DFT-HSE06 run on Ba2Cu2CoO2SeS in Cmmm (remark: another spin order may be lower) finished: total magnetic moment per formula unit = 3.00 μB
DFT (LDA) run on Sr2CuWO6 in C2/m (remark: doubtful: the run may have ended in a false, metastable or unconverged electronic or spin state) finished: total magnetic moment per formula unit = 0.00 μB
PBE+U run on Fe4TiMnO8 in Imm2 (remark: another spin order may be lower) finished: total magnetic moment per formula unit = 3.00 μB
DFT-PBE run on Cs2Te in Fm-3m finished: total magnetic moment per formula unit = 0.00 μB
rVV10 run on FeCo4Ni in P6/mmm (remark: another spin order may be lower) finished: total magnetic moment per formula unit = 9.80 μB
DFT-HSE06 run on CuZn2AlS4 in I-42m finished: total magnetic moment per formula unit = 0.00 μB
DFT-r2SCAN run on Rb2Li3AlO4 in Ibam finished: total magnetic moment per formula unit = 0.00 μB
r²SCAN+rVV10 run on Gd2BrCl3 in P-3m1 finished: total magnetic moment per formula unit = 16.00 μB
DFT-PBE run on Al3P3N8 in R-3m finished: total magnetic moment per formula unit = 0.00 μB
DFT-r2SCAN run on Tl3TaO4 in P63/m finished: total magnetic moment per formula unit = 0.00 μB
DFT-r2SCAN run on CaMgCr4O8 in F-43m (remark: not the ground state) finished: total magnetic moment per formula unit = 12.00 μB
DFT-r2SCAN run on CuHg(SeO3)2 in P21/c (remark: in its own antiferromagnetic order) finished: total magnetic moment per formula unit = 0.00 μB